DFT results

Task: estimate the GGA-PBEsol result for Al₂ZnSnN₄ (aluminum zinc tin nitride) in Pm, No. 6.
Answer: polycrystalline transverse sound velocity 4.105 km s⁻¹ and Debye temperature (elastic) 596.5 K

Task: estimate the r²SCAN result for Ag₄GeSe₆Si in Cm, No. 8.
Answer: average Se nearest-neighbor distance 2.323 Å